Simulation summary

trigonal Si₃N₄(101̄0) on top of LaGaO₃(100) by r²SCAN+rVV10 → work of separation 3.57 J/m², shortest distance across 1.65 Å, interface dipole 3.20 eV
Na₂CaMgSb₂ in Pmc2₁, no. 26 by HSE06 → calculated least direct gap 1.49 eV, calculated band gap with spin-orbit coupling 1.32 eV, calculated least direct gap with spin-orbit coupling 1.35 eV